First-principles data

ThPu2C2 (space group R-3m) was studied in r2SCAN meta-GGA, where its formation enthalpy equals -0.3 eV per atom.
tetragonal Pd6CrTa (space group P4/mmm, no. 123) was studied in r2SCAN meta-GGA, where its D(E_F) with spin-orbit interaction equals 0.40 per eV per atom.
Ti8NbSi2 (space group Pbam) was studied in DFT-LDA, where its density equals 5.19 g cm⁻³, its formation energy ΔE_cp relative to the most competing phases equals 39 meV atom⁻¹ and its electronic density of states at the Fermi level N(E_F) equals 1.17 per eV per atom.
orthorhombic AlGa2Pt5 (space group Pbam, no. 55) was studied in r2SCAN meta-GGA, where its magnitude of the Al quadrupole coupling constant equals 7.69 MHz and its highest nuclear quadrupole resonance frequency of aluminum equals 2.07 MHz.
cubic VNa3Se4 (space group P-43m, no. 215) was studied in r2SCAN+rVV10, where its electric field gradient (EFG) V_zz at sodium nuclei equals -0.99 ×10²¹ V/m², its (V_xx − V_yy)/V_zz at the Na site equals 0.00, its magnitude of the Na quadrupole coupling constant equals 2.50 MHz, its highest nuclear quadrupole resonance frequency of sodium equals 1.25 MHz, its electric field gradient (EFG) V_zz at vanadium nuclei equals 0.00 ×10²¹ V/m² and its electric field gradient (EFG) V_zz at selenium nuclei equals 5.97 ×10²¹ V/m².
Within r2SCAN meta-GGA, CaGe(BO3)2 (space group R-3) (at 600 K) is found to have an intragrain lattice thermal conductivity along a for a grain size of 100 nm of 6.0 W/m-K, a lattice contribution to the thermal conductivity along b within one grain of size 100 nm of 6.0 W/m-K and a κ_L ∥ c (within one 100 nm grain) of 2.9 W/m-K.
Within r2SCAN meta-GGA, Y6CoIn2 (space group Fm-3m) is found to have an unscreened intraband plasma energy of 2.11 eV, a ħω of the lowest plasmon of 12.07 eV, a plasmonic FOM (−Re ε/Im ε) at 633 nm of 0.02, an opaque-surface solar absorptance α_sol of 47 %, a visible light transmittance of a 10 nm film of 29 % and a mean imaginary part of the interband dielectric function from 800 to 2500 nm of 33.
Within r2SCAN meta-GGA, monoclinic Sr(NO2)2·H2O (space group P2_1, no. 4) is found to have an electron mass parallel to the a-axis of 11 m0 and an electron effective mass along the b axis of 14 m0.